DFT results

Al2Ir3Ti2 [R-3m, rhombohedral] / r2SCAN meta-GGA / imaginary part of the interband dielectric function at 3 eV: 20 / imaginary part of the interband dielectric function at 5 eV: 11
IrNb2Ru [P4/mmm, tetragonal] / r2SCAN meta-GGA / imaginary part of the interband dielectric function at 3 eV: 26 / imaginary part of the interband dielectric function at 5 eV: 15
CaMgPtSn [Cmc21, orthorhombic] / r2SCAN meta-GGA / imaginary part of the interband dielectric function at 0.5 eV: 27 / imaginary part of the interband dielectric function at 0.75 eV: 28 / imaginary part of the interband dielectric function at 1 eV: 28 / imaginary part of the interband dielectric function at 1.25 eV: 28 / imaginary part of the interband dielectric function at 1.5 eV: 19 / imaginary part of the interband dielectric function at 2 eV: 13
Cu12Sc [I4/mmm, tetragonal] / r2SCAN meta-GGA / imaginary part of the interband dielectric function at 3 eV: 12 / imaginary part of the interband dielectric function at 5 eV: 4.3
LaScRuGe2 [I-4m2] / r2SCAN meta-GGA / imaginary part of the interband dielectric function at 3 eV: 17 / imaginary part of the interband dielectric function at 5 eV: 8.9
CaCu4Al8 [I4/mmm] / r2SCAN meta-GGA / imaginary part of the interband dielectric function at 3 eV: 19 / imaginary part of the interband dielectric function at 5 eV: 5.6
Al4GeIr [I41/amd, tetragonal] / r2SCAN meta-GGA / imaginary part of the interband dielectric function at 0.5 eV: 35 / imaginary part of the interband dielectric function at 0.75 eV: 13 / imaginary part of the interband dielectric function at 1 eV: 7.8 / imaginary part of the interband dielectric function at 1.25 eV: 8.5 / imaginary part of the interband dielectric function at 1.5 eV: 8.6 / imaginary part of the interband dielectric function at 2 eV: 14
Ag2NiZn3 [Cmmm, orthorhombic] / r2SCAN meta-GGA / imaginary part of the interband dielectric function at 3 eV: 11 / imaginary part of the interband dielectric function at 5 eV: 5.9
NbNiPTa [P21/m, monoclinic] / r2SCAN meta-GGA / imaginary part of the interband dielectric function at 0.5 eV: 47 / imaginary part of the interband dielectric function at 0.75 eV: 33 / imaginary part of the interband dielectric function at 1 eV: 28 / imaginary part of the interband dielectric function at 1.25 eV: 28 / imaginary part of the interband dielectric function at 1.5 eV: 29 / imaginary part of the interband dielectric function at 2 eV: 23
BaNiRuP2 [I-4m2] / r2SCAN meta-GGA / imaginary part of the interband dielectric function at 3 eV: 8.9 / imaginary part of the interband dielectric function at 5 eV: 7.1
V5W3 [Cmmm, orthorhombic] / r2SCAN meta-GGA / imaginary part of the interband dielectric function at 3 eV: 19 / imaginary part of the interband dielectric function at 5 eV: 18
CoMgPtTi [F-43m, cubic] / r2SCAN meta-GGA / imaginary part of the interband dielectric function at 0.5 eV: 57 / imaginary part of the interband dielectric function at 0.75 eV: 19 / imaginary part of the interband dielectric function at 1 eV: 13 / imaginary part of the interband dielectric function at 1.25 eV: 18 / imaginary part of the interband dielectric function at 1.5 eV: 23 / imaginary part of the interband dielectric function at 2 eV: 27
BiPd6SbSr2 [C2/m, monoclinic] / r2SCAN meta-GGA / imaginary part of the interband dielectric function at 0.5 eV: 32 / imaginary part of the interband dielectric function at 0.75 eV: 19 / imaginary part of the interband dielectric function at 1 eV: 19 / imaginary part of the interband dielectric function at 1.25 eV: 24 / imaginary part of the interband dielectric function at 1.5 eV: 22 / imaginary part of the interband dielectric function at 2 eV: 16
AlAuSe2 [P21/m, monoclinic] / r²SCAN+rVV10 / imaginary part of the interband dielectric function at 3 eV: 2.5 / imaginary part of the interband dielectric function at 5 eV: 8.4
Ca4SiZn3 [Pmm2, orthorhombic] / r2SCAN meta-GGA / imaginary part of the interband dielectric function at 0.5 eV: 76 / imaginary part of the interband dielectric function at 0.75 eV: 33 / imaginary part of the interband dielectric function at 1 eV: 24 / imaginary part of the interband dielectric function at 1.25 eV: 19 / imaginary part of the interband dielectric function at 1.5 eV: 19 / imaginary part of the interband dielectric function at 2 eV: 8.2
Nb2Pd2Pt [Immm] / r2SCAN meta-GGA / imaginary part of the interband dielectric function at 3 eV: 22 / imaginary part of the interband dielectric function at 5 eV: 12
Ba2Pt3Zn [Pmm2, orthorhombic] / r2SCAN meta-GGA / imaginary part of the interband dielectric function at 0.5 eV: 15 / imaginary part of the interband dielectric function at 0.75 eV: 17 / imaginary part of the interband dielectric function at 1 eV: 8.6 / imaginary part of the interband dielectric function at 1.25 eV: 11 / imaginary part of the interband dielectric function at 1.5 eV: 12 / imaginary part of the interband dielectric function at 2 eV: 14
As2CPTi4 [P-3m1, trigonal] / r2SCAN meta-GGA / imaginary part of the interband dielectric function at 3 eV: 14 / imaginary part of the interband dielectric function at 5 eV: 12
Li3Tl [Fm-3m, cubic] / r2SCAN meta-GGA / imaginary part of the interband dielectric function at 3 eV: 14 / imaginary part of the interband dielectric function at 5 eV: 2.9
AlRu2W [P4/mmm, tetragonal] / r2SCAN meta-GGA / imaginary part of the interband dielectric function at 3 eV: 22 / imaginary part of the interband dielectric function at 5 eV: 14
Pt5Sr2Zn5 [Pmmm, orthorhombic] / r2SCAN meta-GGA / imaginary part of the interband dielectric function at 3 eV: 7.3 / imaginary part of the interband dielectric function at 5 eV: 4.4
TiIr6Zn5 [Cmmm] / r2SCAN meta-GGA / imaginary part of the interband dielectric function at 3 eV: 19 / imaginary part of the interband dielectric function at 5 eV: 7.1
Sc6C2NSe3 [C2/m] / r2SCAN meta-GGA / imaginary part of the interband dielectric function at 0.5 eV: 0.45 / imaginary part of the interband dielectric function at 0.75 eV: 0.11 / imaginary part of the interband dielectric function at 1 eV: 0.03 / imaginary part of the interband dielectric function at 1.25 eV: 0.01 / imaginary part of the interband dielectric function at 1.5 eV: 0.08 / imaginary part of the interband dielectric function at 2 eV: 6.3
IrNi6W [Fmmm, orthorhombic] / r2SCAN meta-GGA / imaginary part of the interband dielectric function at 3 eV: 18 / imaginary part of the interband dielectric function at 5 eV: 7.4
Bi5La3Ti [P63/mcm, hexagonal] / r²SCAN+rVV10 / imaginary part of the interband dielectric function at 0.5 eV: 29 / imaginary part of the interband dielectric function at 0.75 eV: 35 / imaginary part of the interband dielectric function at 1 eV: 21 / imaginary part of the interband dielectric function at 1.25 eV: 20 / imaginary part of the interband dielectric function at 1.5 eV: 23 / imaginary part of the interband dielectric function at 2 eV: 18
Au3Ba4Cu [Pmm2, orthorhombic] / r2SCAN meta-GGA / imaginary part of the interband dielectric function at 3 eV: 5.8 / imaginary part of the interband dielectric function at 5 eV: 4.4
AlCoNiZn [F-43m, cubic] / r2SCAN meta-GGA / imaginary part of the interband dielectric function at 3 eV: 8.5 / imaginary part of the interband dielectric function at 5 eV: 12
AgPd2Sc2 [C2/c, monoclinic] / r2SCAN meta-GGA / imaginary part of the interband dielectric function at 3 eV: 11 / imaginary part of the interband dielectric function at 5 eV: 8.4
AgMg2Pd8 [C2/m, monoclinic] / r2SCAN meta-GGA / imaginary part of the interband dielectric function at 0.5 eV: 80 / imaginary part of the interband dielectric function at 0.75 eV: 59 / imaginary part of the interband dielectric function at 1 eV: 44 / imaginary part of the interband dielectric function at 1.25 eV: 32 / imaginary part of the interband dielectric function at 1.5 eV: 25 / imaginary part of the interband dielectric function at 2 eV: 18
Ga4La5Zn [P4/mmm, tetragonal] / r2SCAN meta-GGA / imaginary part of the interband dielectric function at 0.5 eV: 26 / imaginary part of the interband dielectric function at 0.75 eV: 26 / imaginary part of the interband dielectric function at 1 eV: 44 / imaginary part of the interband dielectric function at 1.25 eV: 49 / imaginary part of the interband dielectric function at 1.5 eV: 36 / imaginary part of the interband dielectric function at 2 eV: 24
GaSnZn2 [I-42d, tetragonal] / r2SCAN meta-GGA / imaginary part of the interband dielectric function at 0.5 eV: 34 / imaginary part of the interband dielectric function at 0.75 eV: 43 / imaginary part of the interband dielectric function at 1 eV: 39 / imaginary part of the interband dielectric function at 1.25 eV: 22 / imaginary part of the interband dielectric function at 1.5 eV: 17 / imaginary part of the interband dielectric function at 2 eV: 52
AuC2Ta3 [P63/mmc, hexagonal] / r2SCAN meta-GGA / imaginary part of the interband dielectric function at 3 eV: 13 / imaginary part of the interband dielectric function at 5 eV: 11